{"compound": "SrTiPd2Al", "space_group": "I-4m2", "method": "MS1", "atomic volume [A^3/atom]": 20.6}